Calculations on BiSnCl5 (Cc) with r2SCAN+rVV10 yield a density of 4.61 g/cm³, an energy above competing phases of 12 meV/atom and a cohesive energy of 3.01 eV/atom.

Calculations on Nb$_6$BiSb (F4$_1$32, #210) with r2SCAN yield a density of 9.81 g/cm³, an energy above competing phases of -1 meV/atom, a cohesive energy of 5.63 eV/atom and a states at Fermi level of 0.34 per eV per atom.

Calculations on TaRu2In (Fm-3m) with r2SCAN yield a density of 12.99 g/cm³, a mean distance to the nearest neighbour of 2.744 Å, a lattice constant a of 6.338 Å and a mean distance from the In site to its 8 nearest neighbours of 2.744 Å.

With r2SCAN+rVV10, we obtain for CoAs (I4/mmm, #139) a density of 6.36 g/cm³, a cohesive energy of 4.04 eV/atom and a states at Fermi level of 0.431 per eV per atom. As measured, CoAs (orthorhombic, Pnma) has a density of 8.22 g/cm³ (298 K).